Y3Cu4Ge4 (Immm, No. 71) by r²SCAN -> dimensionless electron–phonon coupling (EPC) strength λ 0.18, share of the total EPC constant due to the three lowest-frequency phonon branches 18 %, superconducting T_c 0.00 K, anisotropic superconducting transition temperature 0.00 K, phonon-enhanced Sommerfeld coefficient 5.7 mJ/(K² mol of formula units), DOS at E_F summed over both spin channels 0.19 per eV per atom
Sc3Zr3IrTe2 (P-62m, No. 189) by PBEsol + spin-orbit coupling -> dimensionless electron–phonon coupling (EPC) strength λ 0.48, share of the total EPC constant due to the three lowest-frequency phonon branches 42 %, superconducting T_c 0.61 K, anisotropic superconducting transition temperature 0.70 K, McMillan superconducting critical temperature 0.78 K, superconducting transition temperature from the Allen–Dynes formula 0.80 K
Ta8W (I4/mmm) by PBEsol + spin-orbit coupling -> dimensionless electron–phonon coupling (EPC) strength λ 0.72, share of the total EPC constant due to the three lowest-frequency phonon branches 18 %, superconducting T_c 4.1 K, anisotropic superconducting transition temperature 4.2 K, McMillan superconducting critical temperature 4.4 K, superconducting transition temperature from the Allen–Dynes formula 4.5 K
CrB-type ThRu by PBEsol + spin-orbit coupling -> dimensionless electron–phonon coupling (EPC) strength λ 0.37, share of the total EPC constant due to the three lowest-frequency phonon branches 37 %, superconducting T_c 0.11 K, anisotropic superconducting transition temperature 0.15 K, McMillan superconducting critical temperature 0.13 K, superconducting transition temperature from the Allen–Dynes formula 0.13 K
SrAu3In3 (Pmmn, No. 59) by r²SCAN -> dimensionless electron–phonon coupling (EPC) strength λ 0.44, share of the total EPC constant due to the three lowest-frequency phonon branches 18 %, superconducting T_c 0.24 K, anisotropic superconducting transition temperature 0.24 K, McMillan superconducting critical temperature 0.29 K, superconducting transition temperature from the Allen–Dynes formula 0.29 K
dicalcium nitride (R-3m, No. 166) by r²SCAN -> dimensionless electron–phonon coupling (EPC) strength λ 0.10, share of the total EPC constant due to the three lowest-frequency phonon branches 35 %, superconducting T_c 0.00 K, anisotropic superconducting transition temperature 0.00 K, phonon-enhanced Sommerfeld coefficient 2.0 mJ/(K² mol of formula units), DOS at E_F summed over both spin channels 0.26 per eV per atom
Zr7As4 (C2/m) by GGA-PBEsol -> dimensionless electron–phonon coupling (EPC) strength λ 0.45, share of the total EPC constant due to the three lowest-frequency phonon branches 14 %, superconducting T_c 0.62 K, anisotropic superconducting transition temperature 0.75 K, McMillan superconducting critical temperature 0.73 K, superconducting transition temperature from the Allen–Dynes formula 0.74 K
Zr3Si2 (P4/mbm, No. 127) by r²SCAN -> dimensionless electron–phonon coupling (EPC) strength λ 0.41, share of the total EPC constant due to the three lowest-frequency phonon branches 19 %, superconducting T_c 0.50 K, anisotropic superconducting transition temperature 0.76 K, McMillan superconducting critical temperature 0.57 K, superconducting transition temperature from the Allen–Dynes formula 0.58 K
Y2VIr3 (R-3m, No. 166) by PBEsol + spin-orbit coupling -> dimensionless electron–phonon coupling (EPC) strength λ 0.36, share of the total EPC constant due to the three lowest-frequency phonon branches 17 %, superconducting T_c 0.12 K, anisotropic superconducting transition temperature 0.14 K, McMillan superconducting critical temperature 0.13 K, superconducting transition temperature from the Allen–Dynes formula 0.13 K
LaRuGe3 (I4mm, No. 107) by r²SCAN -> dimensionless electron–phonon coupling (EPC) strength λ 0.37, share of the total EPC constant due to the three lowest-frequency phonon branches 23 %, superconducting T_c 0.15 K, anisotropic superconducting transition temperature 0.18 K, McMillan superconducting critical temperature 0.18 K, superconducting transition temperature from the Allen–Dynes formula 0.18 K
BaPt5 (P6/mmm, No. 191) by PBEsol + spin-orbit coupling -> dimensionless electron–phonon coupling (EPC) strength λ 0.27, share of the total EPC constant due to the three lowest-frequency phonon branches 32 %, superconducting T_c 0.00 K, anisotropic superconducting transition temperature 0.00 K, phonon-enhanced Sommerfeld coefficient 8.4 mJ/(K² mol of formula units), DOS at E_F summed over both spin channels 0.47 per eV per atom
HfTi2N3 (Immm, No. 71) by PBEsol + spin-orbit coupling -> dimensionless electron–phonon coupling (EPC) strength λ 0.67, share of the total EPC constant due to the three lowest-frequency phonon branches 21 %, superconducting T_c 7.4 K, anisotropic superconducting transition temperature 7.7 K, McMillan superconducting critical temperature 8.3 K, superconducting transition temperature from the Allen–Dynes formula 8.5 K
ScCuGa2 (Cmcm) by r²SCAN -> dimensionless electron–phonon coupling (EPC) strength λ 0.33, share of the total EPC constant due to the three lowest-frequency phonon branches 28 %, superconducting T_c 0.00 K, anisotropic superconducting transition temperature 0.00 K, phonon-enhanced Sommerfeld coefficient 4.7 mJ/(K² mol of formula units), DOS at E_F summed over both spin channels 0.37 per eV per atom
Zr2IrSi2 (P4/mbm) by r²SCAN -> dimensionless electron–phonon coupling (EPC) strength λ 0.35, share of the total EPC constant due to the three lowest-frequency phonon branches 23 %, superconducting T_c 0.12 K, anisotropic superconducting transition temperature 0.17 K, McMillan superconducting critical temperature 0.14 K, superconducting transition temperature from the Allen–Dynes formula 0.14 K
NbTe3 (Cmcm, No. 63) by r²SCAN -> dimensionless electron–phonon coupling (EPC) strength λ 0.49, share of the total EPC constant due to the three lowest-frequency phonon branches 20 %, superconducting T_c 0.77 K, anisotropic superconducting transition temperature 0.82 K, McMillan superconducting critical temperature 0.90 K, superconducting transition temperature from the Allen–Dynes formula 0.92 K
LaYZn2Ge2 (P6_3/mmc, No. 194) by r²SCAN -> dimensionless electron–phonon coupling (EPC) strength λ 0.16, share of the total EPC constant due to the three lowest-frequency phonon branches 9 %, superconducting T_c 0.00 K, anisotropic superconducting transition temperature 0.00 K, phonon-enhanced Sommerfeld coefficient 2.7 mJ/(K² mol of formula units), DOS at E_F summed over both spin channels 0.17 per eV per atom